rhombohedral Na2YInI6 (R3, no. 146); r²SCAN; mean electron mass: 1.03 electron masses